Calculated properties

Crystal, Symmetry, Case, Functional, Remark, Result, lab value
TbAgPb, P63mc, -, r2SCAN + spin-orbit coupling, "The undoped crystal's own electrons and holes change the coefficient by 10 μV/K or more up to 10²⁰ per cm³ at 300 K, up to 10²⁰ at 600 K and up to 10²¹ at 900 K, and the second set's often at heavier doping and lower temperature too. Those values, of which some even have their sign reversed, hang on the overlap, and on giving electrons and holes the same relaxation time. r2SCAN can close a real gap. In the DFT code and without spin-orbit coupling, HSE06 gives these bands no gap", intrinsic σ/τ at 300 K 60 ×10¹⁸ per Ω m s; intrinsic σ/τ at 600 K 60 ×10¹⁸ per Ω m s; intrinsic σ/τ at 900 K 61 ×10¹⁸ per Ω m s, -
trigonal La₃CoAl₂O₉ (lanthanum cobalt aluminum oxide), No. 164, -, r2SCAN + spin-orbit coupling, -, magnitude of the valence-band spin splitting 0.00 meV; VB spin-splitting coefficient α 0.00 eV Å; magnitude of the conduction-band spin splitting 0.00 meV; coefficient α of the linear-in-k spin splitting in the conduction band 0.00 eV Å, -
YNbO4, I41/amd, -, HSE06+BSE, -, Eb^exc of the direct-exciton ground state 0.829 eV; first bright exciton energy EX 5.071 eV; 589 nm refractive index with excitonic contributions included 2.050, -
Pm-3m Sr₃SnO(100)/Pnma Ni₃B(011) junction, -, -, r2SCAN+rVV10, -, work of separation 2.33 J/m²; minimum atom–atom distance between film and substrate 2.51 Å; Φ(film) − Φ(substrate) -1.61 eV, -
tetragonal In₂GeS, No. 122, temperature: 600 K, r2SCAN+rVV10, -, κL along a 3.5 W/(m·K); κ_lat (b axis) 3.5 W/(m·K); lattice thermal conductivity κl in the c direction 3.4 W/(m·K), -
cubic ErNi₄Au intermetallic, No. 216, -, r2SCAN meta-GGA, -, absorption cross section per unit volume of a small sphere in water from 400 to 700 nm 20 μm²/μm³; absorption cross section per unit volume of a small sphere in water from 700 to 1350 nm 3.6 μm²/μm³, -
orthorhombic InGaAl₃P₅ (indium gallium aluminum phosphide), No. 44, "(001) biaxial strain, ε = -1%", rMS-RPBEl, -, calculated VBM–CBM gap 1.7 eV, -
orthorhombic thallous borohydride, No. 44, -, r2SCAN meta-GGA, -, cell volume per atom 13 A^3/atom, -
monoclinic Cs₂PaF₇ (cesium protactinium fluoride), No. 15, -, r2SCAN meta-GGA, -, energy above the hull (EAH) 0.0 meV atom⁻¹; cohesive energy of the solid 5.16 eV/atom; density 5.67 g cm⁻³; E_form (SOC) -3.782 eV/atom, -
Ge2C, I-4m2, "N substituting for C, 25% N", r2SCAN meta-GGA, -, N(E) within ~0.4 eV of EF 0.155 states/eV per atom, -
LiSmEu2O4, Pnma, at 600 K, r2SCAN meta-GGA, -, "lattice thermal conductivity κL of an individual 100 nm crystallite along the a axis 1.1 W/(m·K); intragrain lattice thermal conductivity along b for a grain size of 100 nm 2.0 W/(m·K); single-grain lattice thermal conductivity κl (c axis, 100 nm grain) 1.0 W/(m·K)", -
C15 SrAl₂, -, -, r2SCAN meta-GGA, -, position of the strongest Raman peak 133 cm⁻¹, -
monoclinic Na₂C₂O₄N₈·3H₂O, No. 5, -, r2SCAN meta-GGA, -, phonon free energy Fph(50 K) 158 meV atom⁻¹; phonon free energy Fph(100 K) 156 meV atom⁻¹; phonon free energy Fph(200 K) 148 meV atom⁻¹; phonon free energy Fph(298 K) 135 meV atom⁻¹; phonon free energy Fph(600 K) 69 meV atom⁻¹; phonon free energy Fph(1000 K) -63 meV atom⁻¹, -
monoclinic Zn₃(PO₄)₂·H₂O, No. 14, -, r2SCAN meta-GGA, -, formation energy per atom -1.9 eV/atom, Zn3(PO4)2(H2O)1 (phase not stated): formation enthalpy -3211.7 kJ/mol (298 K)
tetragonal VPd₂Zn intermetallic, No. 123, -, DFT (PBEsol), -, softest optical mode frequency at q = 0 (negative if unstable) 110.1 cm⁻¹; phonon contribution to the basal-plane electrical resistivity at 300 K 18.39 μΩ-cm; phonon resistivity ρph parallel to c at T = 300 K 10.96 μΩ-cm; mean free path of electrons at 300 K 9.198 nm, -
C5A3 (C5A3), -, -, r2SCAN meta-GGA, -, mass-specific isochoric heat capacity at 298 K 0.752 J/g·K, -